Computed values

Sr3Y2Si3 (R-3m); DFT (r2SCAN); magnetic moment per formula unit 0.03 μB
In5Ga2N7 (P31); DFT (r2SCAN); magnetic moment per formula unit 0.00 μB
BaKNiF6 (P312); DFT (PBEsol) (remark: another spin order may be lower); magnetic moment per formula unit 1.00 μB
CuSbS (Pnma); DFT (r2SCAN); magnetic moment per formula unit 0.00 μB
RbRuAs (P4/nmm); r2SCAN+rVV10; magnetic moment per formula unit 0.00 μB
MgMnIn4Se8 (R3m); DFT (LDA) (remark: not the ground state); magnetic moment per formula unit 4.79 μB
Tb2RhSi3 (P6/mmm); DFT (r2SCAN) (remark: 4f moments left out); magnetic moment per formula unit 0.00 μB
LaIr3Si2 (P6/mmm); DFT (PBE); magnetic moment per formula unit 0.00 μB
Sr2AlIrS5 (P-1); DFT (r2SCAN); magnetic moment per formula unit 0.00 μB
Co3CuAg4 (P3m1); hybrid DFT (HSE06) (remark: another spin order may be lower); magnetic moment per formula unit 6.12 μB
barium pentafluoroaluminate (BaAlF5) (C2/c); DFT (r2SCAN); magnetic moment per formula unit 0.00 μB
MgV2O5 (Pmmn); r2SCAN+U; magnetic moment per formula unit 0.00 μB